Computed values

## Rh in Fm-3m
DFT-PBEsol results
unit cell volume: 54.48 Å³
number of atoms in the cell: 4
volume per atom: 13.62 Å³

## rhombohedral polonium in R-3m
DFT (LDA) results
remark: doubtful
unit cell volume (hexagonal axes): 107.0 Å³
number of atoms in the cell: 3
volume per atom: 35.66 Å³

## Cs6OTeS in P3m1
MACE-MPA-0 (machine-learned potential) results
cell volume: 377.4 Å³
number of atoms in the cell: 9
volume per atom: 41.93 Å³

## triclinic Si5C7 in P1
DFT-r2SCAN results
unit cell volume: 111.3 Å³
number of formula units Z: 1

## orthorhombic intermetallic BaCaMg4Bi4 in Cmmm
DFT-PBEsol results
unit cell volume: 605.1 Å³
number of atoms in the cell: 20

## tetragonal beryllium silicate in I-42d
DFT-r2SCAN results
cell volume V: 226.8 Å³
number of formula units Z: 4
volume per atom: 8.100 Å³

## orthorhombic yttrium iron cobalt silicide (Y2FeCoSi4) in Amm2
DFT-r2SCAN results
conventional cell volume: 262.9 Å³
number of formula units Z: 2

## trigonal intermetallic Co3Pt2 in P-3m1
SOGGA11 results
cell volume V: 132.8 Å³
number of formula units Z: 2

## Ni6Cu2C in Fm-3m
MS-PBEl results
unit cell volume: 370.0 Å³
number of formula units Z: 4

## monoclinic hafnium titanium molybdenum sulfide (HfTiMo2S8) in C2/m
DFT-PBE results
unit cell volume: 467.8 Å³
number of atoms in the cell: 24

## monoclinic scandium arsenate in P2/c
DFT-r2SCAN results
unit-cell volume (12 atoms): 123.8 Å³

## monoclinic ZnCd2Se2Te in Cm
Stillinger-Weber (force field) results
unit cell volume: 333.4 Å³
number of formula units Z: 2
volume per atom: 27.78 Å³